Simulation summary

We ran Boltzmann transport at a constant relaxation time (r²SCAN's bands fitted to HSE06's, with spin-orbit coupling) on RbCu$_{2}$VTe$_{4}$ (Ama2) (temperature: 600, bands: hse06, doping: 19) and found that its Seebeck coefficient at 600 K and a hole concentration of 10¹⁹ cm⁻³ in the constant relaxation time approximation is 415 uV/K, its hole conductivity effective mass at 600 K and a carrier concentration of 10¹⁹ cm⁻³ is 0.92 m0, its p-type complexity factor N$_{v}$*K* at 600 K and p = 10¹⁹ cm⁻³ is 1.6, its peak thermoelectric power factor (PF) for holes at 600 K with a constant relaxation time of 10 fs is 17.6 μW/(cm K²), its maximum p-type power factor along the best axis at 600 K (τ = 10 fs) is 25.7 μW/(cm K²) and its peak σS² along the most favourable axis relative to σS² along the least favourable axis at equal p-type doping (600 K) is 2.2.